Computed values

crystal & symmetry & system & method & remark & result \\
\hline
barium bismuth oxide (Ba$_5$Bi$_2$O$_2$) & #12 & holes & HSE06 with spin–orbit coupling & - & thermoelectric power at 900 K and a carrier density of 1e+18 cm⁻³ 539 μV/K; thermoelectric power at 900 K and a carrier density of 1e+19 cm⁻³ 523 μV/K; thermoelectric power at 900 K and a carrier density of 1e+20 cm⁻³ 327 μV/K; thermoelectric power at 900 K and a carrier density of 1e+21 cm⁻³ 128 μV/K \\
ScAlCO & #166 & holes & HSE06 with spin–orbit coupling & - & thermoelectric power at 900 K and a carrier density of 1e+18 cm⁻³ 616 μV/K; thermoelectric power at 900 K and a carrier density of 1e+19 cm⁻³ 445 μV/K; thermoelectric power at 900 K and a carrier density of 1e+20 cm⁻³ 247 μV/K; thermoelectric power at 900 K and a carrier density of 1e+21 cm⁻³ 66 μV/K \\
In$_2$SiS$_3$ & #2 & holes & r2SCAN with spin–orbit coupling & - & thermoelectric power at 900 K and a carrier density of 1e+18 cm⁻³ 694 μV/K; thermoelectric power at 900 K and a carrier density of 1e+19 cm⁻³ 497 μV/K; thermoelectric power at 900 K and a carrier density of 1e+20 cm⁻³ 301 μV/K; thermoelectric power at 900 K and a carrier density of 1e+21 cm⁻³ 118 μV/K \\
Sr$_2$SiO$_4$ (distrontium silicate) & #70 & holes & HSE06 with spin–orbit coupling & - & thermoelectric power at 900 K and a carrier density of 1e+18 cm⁻³ 807 μV/K; thermoelectric power at 900 K and a carrier density of 1e+19 cm⁻³ 609 μV/K; thermoelectric power at 900 K and a carrier density of 1e+20 cm⁻³ 410 μV/K; thermoelectric power at 900 K and a carrier density of 1e+21 cm⁻³ 213 μV/K \\
holmium iridium silicide (HoIrSi$_3$) & #107 & conduction electrons & HSE06 & - & thermoelectric power at 900 K and a carrier density of 1e+18 cm⁻³ 4 μV/K; thermoelectric power at 900 K and a carrier density of 1e+19 cm⁻³ 4 μV/K; thermoelectric power at 900 K and a carrier density of 1e+20 cm⁻³ 4 μV/K; thermoelectric power at 900 K and a carrier density of 1e+21 cm⁻³ 4 μV/K \\
CuInS$_2$ (copper indium disulfide) & #33 & conduction electrons & HSE06 with spin–orbit coupling & - & thermoelectric power at 900 K and a carrier density of 1e+18 cm⁻³ -404 μV/K; thermoelectric power at 900 K and a carrier density of 1e+19 cm⁻³ -216 μV/K; thermoelectric power at 900 K and a carrier density of 1e+20 cm⁻³ -79 μV/K \\
magnesium vanadium oxide (Mg$_4$V$_2$O$_9$) & #165 & holes & r2SCAN with spin–orbit coupling & - & thermoelectric power at 900 K and a carrier density of 1e+18 cm⁻³ 842 μV/K; thermoelectric power at 900 K and a carrier density of 1e+19 cm⁻³ 644 μV/K; thermoelectric power at 900 K and a carrier density of 1e+20 cm⁻³ 446 μV/K; thermoelectric power at 900 K and a carrier density of 1e+21 cm⁻³ 246 μV/K \\
BaS$_3$O$_9$ & #4 & conduction electrons & HSE06 with spin–orbit coupling & The electrons are so heavy that they may hop rather than move in bands, which the calculation assumes & thermoelectric power at 900 K and a carrier density of 1e+18 cm⁻³ -775 μV/K; thermoelectric power at 900 K and a carrier density of 1e+19 cm⁻³ -576 μV/K; thermoelectric power at 900 K and a carrier density of 1e+20 cm⁻³ -377 μV/K; thermoelectric power at 900 K and a carrier density of 1e+21 cm⁻³ -172 μV/K \\